| crystal | symmetry | theory | remark | result |
|---|---|---|---|---|
| PtIr3Nd2 | R-3m, no. 166 | GGA-PBEsol | doubtful | conventional cell volume (hexagonal axes) 324.2 Å³; number of atoms in the cell 18 |
| ordered W0.6Mo0.4 | Fmmm, no. 69 | EAM (force field) | - | cell volume (20 atoms) 316.9 Å³; volume per atom 15.84 Å³ |
| Hg2SeTe | R3m, no. 160 | SG4 | - | unit-cell volume (hexagonal axes) 761.5 Å³; number of formula units Z 6 |
| scandium orthoniobate | C2/c, no. 15 | GGA-PBEsol | - | volume of the conventional unit cell 259.3 Å³; number of atoms in the cell 24; volume per atom 10.80 Å³ |
| AlGa2Pd2 | P-3m1, no. 164 | GGA-PBEsol | - | cell volume V 79.37 Å³; number of formula units Z 1 |
| Cu2ZnGeTe2S2 | P1 | r2SCAN+rVV10 | - | unit cell volume (Z = 1) 177.8 Å³; volume per atom 22.23 Å³ |
| CdLaMg | Cmcm, no. 63 | r²SCAN | - | unit cell volume 316.2 Å³; number of formula units Z 4; volume per atom 26.35 Å³ |
| Ta12As9S8 | R3m, no. 160 | r²SCAN | - | cell volume V (hexagonal axes, Z = 3) 1596 Å³ |
| MgLiFrTe2 | I-4m2, no. 119 | HSE | - | unit cell volume (10 atoms) 348.2 Å³ |
| Ba2Cu2CoO2Se2 | I4/mmm | PET-OMat-S (machine-learned potential) | doubtful: it relaxed to a cell whose proportions differ from the given one's by over 8% | unit cell volume (18 atoms) 340.4 Å³ |
| C12H12N2Te2 | P-1, no. 2 | rVV10 | - | unit-cell volume (Z = 1) 315.4 Å³ |
| SnCaSeS | I-4m2, no. 119 | PBEsol+D3(BJ) | - | volume of the conventional unit cell 383.8 Å³; number of formula units Z 4 |
| W3V | Fm-3m, no. 225 | GGA-PBEsol | - | volume of the conventional unit cell 239.8 Å³; number of atoms in the cell 16 |
| NiPt3Ge2Si2 | Pm, no. 6 | GGA-PBE | - | conventional cell volume (Z = 1) 123.0 Å³ |
| SbTeO | I4/mmm | GGA-PBEsol | - | unit cell volume (12 atoms) 259.6 Å³ |
| Al4Ni3Co | Im-3m, no. 229 | r²SCAN | - | unit cell volume (16 atoms) 187.7 Å³; volume per atom 11.73 Å³ |